Co2Ni2GeTi (space group P4mm); DFT-r2SCAN (remark: doubtful: it relaxed to a cell whose proportions differ from the given one's by over 8%); cell volume V (Z = 1) 72.59 Å³
B1 zinc oxide; PET-OMat-S (machine-learned potential); unit cell volume 81.78 Å³; number of formula units Z 4
TaCoB2 (tantalum cobalt boride) (space group Pnma); DFT-r2SCAN; cell volume (16 atoms) 150.2 Å³
cubic perovskite BaNpO3; r2SCAN+U; volume of the conventional unit cell (Z = 1) 87.70 Å³
TaW2Ti4V2 intermetallic (space group C2/m); DFT-PBEsol; conventional cell volume 280.2 Å³; number of atoms in the cell 18
MnSi2 (space group I4/mmm); DFT-r2SCAN; volume of the conventional unit cell (6 atoms) 69.28 Å³
Hf6Re2WPt3 intermetallic (space group Cmmm); DFT-r2SCAN; cell volume V 427.4 Å³; number of atoms in the cell 24; volume per atom 17.81 Å³
Ag8Ga (space group I4/mmm); SevenNet-l3i5 (machine-learned potential); unit cell volume (Z = 2) 321.7 Å³
HoPdIn intermetallic (space group P-62m); DFT-r2SCAN; cell volume (Z = 3) 192.5 Å³; volume per atom 21.39 Å³
ZrGeSi4N8 (space group Pm); PET-OMAD-S (machine-learned potential); cell volume V (Z = 1) 166.0 Å³
RhCo2Pt2 intermetallic (space group C2/m); DFT-PBEsol; volume of the conventional unit cell 130.9 Å³; number of formula units Z 2
Mg4SnS3Se2 (space group Imm2); PET-OMAD-S (machine-learned potential); volume of the conventional unit cell (20 atoms) 397.0 Å³
LiAgSr2Te2F2 (space group P-4m2); DFT-HSE06; volume of the unit cell (Z = 1) 180.7 Å³
strontium nitride fluoride (space group R-3m); DFT-PBE; conventional cell volume (hexagonal axes) 233.6 Å³; number of formula units Z 3
Mg4HgZnO6 (magnesium mercury zinc oxide) (space group P-3m1); DFT-PBEsol; unit cell volume 122.3 Å³; number of formula units Z 1
KRh4Zn2P2 (potassium rhodium zinc phosphide) (space group P4/mmm); DFT-r2SCAN; cell volume V (9 atoms) 153.5 Å³